v2-sregTM predicts that PdNb<sub>2</sub>Se<sub>6</sub> (palladium niobium selenide) in C2/m has a density of states within about 0.4 eV of the Fermi level of 0.213 states/eV per atom.

DFT (r2SCAN) gives Ni at the Ir position (NiIr) in TiFeIrIn intermetallic in F-43m (1 in 8) a density of states within about 0.4 eV of the Fermi level of 0.757 states/eV per atom, a spin polarisation near the Fermi level of -28.59 %, a net spin moment of the cell of 13.87 μB and a largest spin moment on one atom of 2.481 μB.

DFT (PBEsol) gives Mo<sub>3</sub>C<sub>2</sub>Si in P6<sub>3</sub>/mmc a density of states within about 0.4 eV of the Fermi level of 0.671 states/eV per atom.

DFT (r2SCAN) gives Mg at the Zn position (MgZn) in TiAu<sub>3</sub>Zn<sub>2</sub> intermetallic in P4/mmm (1 in 8) a density of states within about 0.4 eV of the Fermi level of 0.423 states/eV per atom, a spin polarisation near the Fermi level of 14.49 % and a largest spin moment on one atom of 0.867 μB.